Calculated properties

Q: What does r2SCAN+rVV10 and r2SCAN give for tetragonal AgTe2Tm?
A: The maximum longitudinal piezoelectric stress coefficient is 0.29 C/m², the piezoelectric coefficient d_33 maximized over crystal orientation is 3.9 pC/N, the highest shear-mode piezoelectric charge coefficient is 13.2 pC/N, the magnitude of the hydrostatic piezoelectric coefficient d_h is 0.0 pC/N, the maximum longitudinal g coefficient is 24.6 mV m/N and the square of the maximum thickness-mode electromechanical coupling factor is 0.6 %.

Q: What does r2SCAN+rVV10 and r2SCAN give for ordered Hg0.5Zn0.5Se [Cm, monoclinic]?
A: The maximum longitudinal piezoelectric stress coefficient is 0.33 C/m², the piezoelectric coefficient d_33 maximized over crystal orientation is 5.9 pC/N, the highest shear-mode piezoelectric charge coefficient is 11.1 pC/N, the magnitude of the hydrostatic piezoelectric coefficient d_h is 0.5 pC/N, the maximum longitudinal g coefficient is 42.8 mV m/N and the square of the maximum thickness-mode electromechanical coupling factor is 0.8 %.

Task: estimate the r2SCAN result for Na2C2O4N8·3H2O [C2, monoclinic].
Answer: maximum longitudinal piezoelectric stress coefficient 0.12 C/m², magnitude of the hydrostatic piezoelectric coefficient d_h 0.4 pC/N, square of the maximum thickness-mode electromechanical coupling factor 0.5 %, maximum e_31,f 0.18 C/m² and maximum energy harvesting figure of merit 0.81 GPa

Q: What does r2SCAN give for GaInO5Sr2 [Cmc21, orthorhombic]?
A: The maximum longitudinal piezoelectric stress coefficient is 0.81 C/m², the piezoelectric coefficient d_33 maximized over crystal orientation is 7.8 pC/N, the highest shear-mode piezoelectric charge coefficient is 10.2 pC/N, the magnitude of the hydrostatic piezoelectric coefficient d_h is 3.8 pC/N, the maximum longitudinal g coefficient is 62.5 mV m/N and the square of the maximum thickness-mode electromechanical coupling factor is 3.8 %.

Q: What does r2SCAN+rVV10 and r2SCAN give for kaolinite (Al2H4O9Si2)?
A: The maximum longitudinal piezoelectric stress coefficient is 0.77 C/m², the magnitude of the hydrostatic piezoelectric coefficient d_h is 5.2 pC/N, the square of the maximum thickness-mode electromechanical coupling factor is 10.5 % and the maximum e_31,f is 0.67 C/m².